{"formula": "Fe2NiPt3", "sg": "Cmmm, #65", "xc": "r²SCAN", "unit cell volume (Z = 2) [Å³]": 164.2}
{"formula": "AgAuSc2", "sg": "Fm-3m, #225", "xc": "HSE", "unit cell volume [Å³]": 315.8, "number of formula units Z": 4}
{"formula": "O4RhTa", "sg": "I4_1md, #109", "xc": "PET-MAD-S 1.6 (machine-learned potential)", "unit cell volume (24 atoms) [Å³]": 268.7}
{"formula": "rutile-type O2Ru", "xc": "GGA-PBEsol", "unit cell volume (6 atoms) [Å³]": 61.67}
{"formula": "LiZn", "sg": "Pm-3m, #221", "xc": "GGA-PBEsol", "unit cell volume (2 atoms) [Å³]": 28.18}
{"formula": "CuMgInTe3", "sg": "C2221", "xc": "r2SCAN+rVV10", "unit cell volume [Å³]": 743.5, "number of atoms in the cell": 24}
{"formula": "Zr3PtPd2Zn3", "sg": "P-62m", "xc": "r²SCAN", "unit cell volume (Z = 1) [Å³]": 156.2}
{"formula": "scheelite-type O4VY", "xc": "r2SCAN+D3(BJ)", "unit cell volume (Z = 4) [Å³]": 280.6, "volume per atom [Å³]": 11.69}